## Li3AgSn2O6 (space group P21)
SevenNet-0 (machine-learned potential) results
heat of formation: -1.47 eV per atom

## Cs4SrSn3Br12 (space group Im-3m)
r²SCAN+rVV10 results
heat of formation: -1.56 eV per atom

## Zr6Nb2C7 (space group P4_332, #212)
r²SCAN results
heat of formation: -0.92 eV per atom

## RbKNa2SeS (space group Imm2, #44)
r²SCAN+SOC results
heat of formation: -1.29 eV per atom

## Au2RuBr6 (space group R-3, #148)
rev-vdW-DF2 results
heat of formation: -0.32 eV per atom

## Cd2PbS3 (space group P6_3mc, #186)
vdW-DF-cx results
remark: doubtful: it includes the strain energy of another functional's geometry
heat of formation: -0.59 eV per atom

## Co3NiIn6 (space group P3m1, #156), no spin
r²SCAN results
heat of formation: 0.05 eV per atom

## Zr2WSi2 (space group P4/mbm, #127)
r²SCAN results
heat of formation: -0.78 eV per atom

## Na6PtGe2 (space group R-3m, #166)
r²SCAN results
heat of formation: -0.24 eV per atom

## Li2CeUS4 (space group P2/m)
r²SCAN results
heat of formation: -1.89 eV per atom

## As2S3 (space group R-3m, #166)
r²SCAN+rVV10 results
heat of formation: -0.07 eV per atom
observed: As2S3 (amorphous): formation enthalpy -66.9 kJ/mol (298.15 K)

## LiAc2TcO6 (space group P21/c)
r²SCAN results
heat of formation: -2.85 eV per atom

## Rb2BaPtO4 (space group I-4m2, #119)
GGA-PBEsol results
remark: doubtful: a missing or small moment may come from starting with too little spin, or none
heat of formation: -1.44 eV per atom

## BaHfIrAl (space group F-43m, #216)
HSE results
remark: doubtful: two programs disagree under PBEsol
heat of formation: 0.02 eV per atom

## RbCuTe (space group P-6m2, #187)
LDA results
heat of formation: -0.54 eV per atom

## TiNbB2 (space group Amm2)
r²SCAN results
heat of formation: -0.88 eV per atom